- Sc$_{2}$GeI$_{2}$ (space group R$\bar{3}$m): r²SCAN+rVV10 volume of the conventional unit cell (hexagonal axes) 423.4 Å³, number of atoms in the cell 15
- GaCuSi$_{2}$ (space group P$\bar{3}$m1): DFT-r2SCAN volume of the unit cell (Z = 20) 1390 Å³, volume per atom 17.37 Å³
- ScLa$_{4}$S$_{7}$ (space group Cm): r²SCAN+rVV10 cell volume 596.4 Å³, number of formula units Z 2
- InTlK$_{2}$ (space group F$\bar{4}$3m): PBE+D3(BJ) conventional cell volume (16 atoms) 510.9 Å³
- HP-SnPdLa: DFT-HSE06 conventional cell volume 215.1 Å³, number of formula units Z 3
- cubic perovskite barium titanium oxide: DFT-PBE volume of the conventional unit cell (5 atoms) 64.98 Å³
- GaInAc (space group P6$_{3}$mc): r²SCAN+rVV10 unit-cell volume (Z = 2) 172.6 Å³, volume per atom 28.77 Å³
- TiSiO4 (space group I41md): DFT-r2SCAN volume of the conventional unit cell (24 atoms) 218.5 Å³
- magnesium dimolybdate (MgMo$_{2}$O$_{7}$) (space group R$\bar{3}$): DFT-r2SCAN volume of the unit cell (hexagonal axes, Z = 3) 569.4 Å³
- Ni$_{2}$PtRh$_{2}$Fe$_{3}$ (space group Cm): DFT-PBEsol unit cell volume (16 atoms) 196.8 Å³
- GaAuS$_{2}$ (space group R$\bar{3}$m): DFT-r2SCAN conventional cell volume (hexagonal axes) 241.6 Å³, number of formula units Z 3
- SnTiPd$_{2}$ (space group P4/mmm): DFT-r2SCAN unit-cell volume (4 atoms) 68.00 Å³